{"formula": "Y3Ir", "sg": "Pnma", "xc": "r²SCAN", "C11 [GPa]": 108, "C12 [GPa]": 48.2, "C13 [GPa]": 54.0, "C22 [GPa]": 70.8, "C23 [GPa]": 49.6, "C33 [GPa]": 92.6}
{"formula": "Ca3IrO6", "sg": "R-3", "xc": "r²SCAN", "maximum on-site magnetic moment [Bohr magnetons]": 1.22, "magnetisation μ0M [T]": 0.00, "lowest energy among non-FM spin configurations, referenced to FM [meV per magnetic atom]": -22}
{"formula": "Na3MnNp2N6", "sg": "C2/m", "xc": "r²SCAN", "electron m* (∥ a) [m_0]": 1.2, "electron m* (∥ b) [m_0]": 2.2, "electron effective mass perpendicular to the ab plane [m_0]": 25}
{"formula": "Ba3ThSe5S2", "sg": "Imm2", "case": "P on S's site", "xc": "r2SCAN+rVV10 with HSE06 band edges", "emission FWHM at 300 K for electron capture in charge state 0 [eV]": 0.38}